We ran DD-RSH-CAM with spin-orbit coupling on BaSrAsI [P-3m1] and found that its calculated lowest direct band-to-band transition energy minus band gap in DD-RSH-CAM is 0.07 eV.
When Mg₂ZnP₂ [P-3m1, trigonal] is calculated with DD-RSH-CAM with spin-orbit coupling, the calculated lowest direct band-to-band transition energy minus band gap in DD-RSH-CAM is 0.94 eV.
We ran DD-RSH-CAM with spin-orbit coupling on BaLu2O4 [Cmcm] and found that its calculated lowest direct band-to-band transition energy minus band gap in DD-RSH-CAM is 0.00 eV.
We ran DD-RSH-CAM with spin-orbit coupling on chalcopyrite ZnSiAs₂ and found that its calculated lowest direct band-to-band transition energy minus band gap in DD-RSH-CAM is 0.00 eV.
We ran DD-RSH-CAM on Ca2BeN2 [I4/mmm] and found that its calculated lowest direct band-to-band transition energy minus band gap in DD-RSH-CAM is 0.08 eV.
We ran DD-RSH-CAM with spin-orbit coupling on Sr3SnSe4 [R3m] and found that its calculated lowest direct band-to-band transition energy minus band gap in DD-RSH-CAM is 0.00 eV.
We ran DD-RSH-CAM with spin-orbit coupling on GaAsO4 [I-4] and found that its calculated lowest direct band-to-band transition energy minus band gap in DD-RSH-CAM is 0.29 eV.
We ran DD-RSH-CAM with spin-orbit coupling on matlockite (PbClF) [P4/nmm, tetragonal] and found that its calculated lowest direct band-to-band transition energy minus band gap in DD-RSH-CAM is 0.13 eV.
We ran DD-RSH-CAM on SmCuO2 [R-3m] (remark: 4f levels left out) and found that its calculated lowest direct band-to-band transition energy minus band gap in DD-RSH-CAM is 0.12 eV.
When NaTl₂LuF₆ [I4/m, tetragonal] is calculated with DD-RSH-CAM with spin-orbit coupling, the calculated lowest direct band-to-band transition energy minus band gap in DD-RSH-CAM is 0.00 eV.
When LiAgBr₂ [R-3m, rhombohedral] is calculated with DD-RSH-CAM with spin-orbit coupling, the calculated lowest direct band-to-band transition energy minus band gap in DD-RSH-CAM is 0.18 eV.